DFT results

Mo3Mn (space group Pm-3n); r2SCAN; absorption of a small sphere in water (400 to 700 nm): 9.4 μm²/μm³; absorption of a small sphere in water (700 to 1350 nm): 2.6 μm²/μm³
Ga2 Pd8 Se1 (space group No. 12); r2SCAN; permittivity at 633 nm (ε1): -1.2; permittivity at 633 nm (ε2): 19
MgYZn2Hg (space group I-4m2); HSE06; lowest optical phonon at the zone centre (negative if imaginary): 81.31 cm⁻¹
hexagonal lanthanum oxide (space group No. 164), La-site vacancy paired with Y at the La position; HSE06 (remark: shallow levels aren't counted); lowest stable charge: -3 e
Cr1 Mg1 O12 P3 Ti1 (space group No. 161); r2SCAN+U (remark: without LO-TO splitting); highest zone-center phonon: 1251 cm⁻¹
N6 Zr5 (space group No. 63); r2SCAN; magnetic moment: 0.00 μB per atom
ordered CdTe0.25Se0.75 (space group No. 215); HSE06; calculated least direct gap: 1.40 eV; calculated band gap with spin-orbit coupling: 1.21 eV
O1 Sc2 Y2 (space group No. 123), at 2 GPa; MACE-MPA-0 (machine-learned potential); volume: 21.4 Å³ per atom
Ca2 Hf1 Mo1 O6 (space group No. 14); HSE06; sizes of the largest moments within atomic spheres (Mo): 1.08 μB
Sr11In3Al4 (space group Fm-3m); r2SCAN; nearest neighbours (Al–Al): 2.72 Å; nearest neighbours (Sr–Al): 3.44 Å; nearest neighbours (Sr–In): 3.56 Å; nearest neighbours (Sr–Sr): 3.99 Å
LaRuP2 (space group P21/m); r2SCAN; plasma frequency: 2.53 eV; rms Fermi velocity: 3.42 ×10⁵ m/s; resistivity times mean free path: 28.1 ×10⁻¹⁶ Ω m²; lowest plasma frequency: 1.68 eV; highest plasma frequency: 3.23 eV; resistivity times mean free path along best axis: 18.8 ×10⁻¹⁶ Ω m²
half-Heusler LiZnP(110)/cubic GaAs(110) interface; r2SCAN+rVV10; work of separation: 1.54 J/m²; shortest distance across: 2.41 Å; interface dipole: -0.855 eV